Simulation summary

Ca₂Rh₅ZnP₂ [P4/mbm] | DFT-r2SCAN | cell volume (Z = 2) 311.6 Å³
α-cristobalite SiO2 [P41212] | non-SCC DFTB (tight binding) | cell volume (Z = 4) 162.3 Å³